Simulation summary

With MS0, we obtain for tetragonal SrNi2Si2 (I4/mmm, #139) a cell volume of 165.2 Å³ and a number of formula units Z of 2. With SCAN, we obtain for L21 TaCo2Ga a unit cell volume (16 atoms) of 204.6 Å³. With PET-OMat-S (machine-learned potential), we obtain for TiPdNiAl (P-6m2) a conventional cell volume of 117.8 Å³ and a number of atoms in the cell of 8. With r²SCAN+rVV10, we obtain for hexagonal LiTlSO4 (P6_3, #173) a volume of the unit cell (14 atoms) of 205.4 Å³. With DFT-PBEsol, we obtain for 2H-tungsten diselenide a unit cell volume of 122.5 Å³ and a number of atoms in the cell of 6. Calculations on monoclinic Rb3Ca2UO6 (C2/m, #12) with r²SCAN+U yield a volume of the unit cell of 413.8 Å³ and a number of atoms in the cell of 24. With PET-OMat-S (machine-learned potential), we obtain for InGaSb2 (P3m1) a cell volume V (4 atoms) of 133.5 Å³ and a volume per atom of 33.36 Å³. With PET-OMat-S (machine-learned potential), we obtain for trigonal Cd4Zn4Te7Se (P3m1, #156) a volume of the unit cell of 512.9 Å³ and a number of formula units Z of 1. With DFT (r2SCAN), we obtain for trigonal SrMg2N2 (P-3m1, #164) a volume of the conventional unit cell of 71.70 Å³, a number of atoms in the cell of 5 and a volume per atom of 14.34 Å³. Calculations on rhombohedral V3Ru5CuGe (R3m, #160) with DFT (r2SCAN) yield a unit cell volume (hexagonal axes, Z = 3) of 395.1 Å³. Calculations on orthorhombic Cu2FeSiTe4 (Fmm2, #42) with DFT-PBEsol yield a cell volume of 811.1 Å³ and a number of formula units Z of 4. With r²SCAN+rVV10, we obtain for orthorhombic MgAlNOF6 (Ima2, #46) a unit cell volume of 490.0 Å³ and a number of atoms in the cell of 40. With DFT (r2SCAN), we obtain for Ta2CN (P-6m2) a unit cell volume (Z = 1) of 44.59 Å³. With GFN1-xTB (tight binding), we obtain for trigonal C5Si (P-3m1, #164) a unit-cell volume (Z = 2) of 87.37 Å³. With r²SCAN+D3(BJ), we obtain for triclinic C10F22 (P-1, #2) a unit cell volume (Z = 1) of 355.3 Å³ and a volume per atom of 11.10 Å³. With DFT (LDA), we obtain for rock-salt ScS (Fm-3m) a unit-cell volume of 132.3 Å³, a number of atoms in the cell of 8 and a volume per atom of 16.53 Å³. With EAM (force field), we obtain for Ag7Al (I4/mmm) a unit cell volume of 271.8 Å³, a number of atoms in the cell of 16 and a volume per atom of 16.99 Å³. Calculations on monoclinic Na3ScGe2Se6 (C2, #5) with r²SCAN+rVV10 yield a cell volume V (Z = 2) of 603.1 Å³. Calculations on V3W3Mo2 (Immm) with r²SCAN+rVV10+SOC yield a cell volume of 233.8 Å³, a number of atoms in the cell of 16 and a volume per atom of 14.61 Å³. Calculations on orthorhombic ThSb2Te (Cmcm, #63) with r²SCAN+rVV10 yield a cell volume (Z = 4) of 492.8 Å³. With DFT-PBEsol, we obtain for monoclinic carbon dioxide (C2, #5) a conventional cell volume (Z = 8) of 221.2 Å³. Calculations on MnB2O4 (P21/c) with r²SCAN+U yield a unit cell volume of 466.5 Å³, a number of atoms in the cell of 56 and a volume per atom of 8.330 Å³. With DFT-PBEsol, we obtain for rhombohedral LISe (R-3m, #166) a cell volume (hexagonal axes) of 253.0 Å³ and a number of formula units Z of 3. With SevenNet-l3i5 (machine-learned potential), we obtain for cubic HfPdCuIn (F-43m, #216) a unit cell volume of 275.5 Å³, a number of atoms in the cell of 16 and a volume per atom of 17.22 Å³. With rev-vdW-DF2, we obtain for orthorhombic BaCa3O4 (Cmmm, #65) a unit-cell volume of 249.5 Å³ and a number of formula units Z of 2. Calculations on rhombohedral BeCd6S7 (R3m, #160) with DFT-PBEsol yield a unit cell volume (hexagonal axes, 42 atoms) of 977.7 Å³ and a volume per atom of 23.28 Å³. With r²SCAN+rVV10, we obtain for tetragonal BaMnBiF (P4/nmm, #129) a volume of the unit cell of 200.5 Å³ and a number of atoms in the cell of 8. With r²SCAN-L, we obtain for Al3As2Sb (P3m1) a cell volume V (Z = 1) of 149.5 Å³ and a volume per atom of 24.91 Å³. Calculations on B2 potassium iodide with r²SCAN+rVV10 yield a conventional cell volume of 76.14 Å³ and a number of atoms in the cell of 2. Calculations on hexagonal TaV2N3 (P-6m2, #187) with DFT-PBE yield a unit cell volume of 56.91 Å³, a number of formula units Z of 1 and a volume per atom of 9.484 Å³. Calculations on orthorhombic Lu3Pd5 (Cmcm, #63) with r²SCAN+rVV10 yield a unit cell volume of 583.7 Å³ and a number of atoms in the cell of 32. Calculations on monoclinic ordered Sn0.375Ge0.625 (Cm, #8) with DFT (r2SCAN) yield a cell volume V (16 atoms) of 436.4 Å³.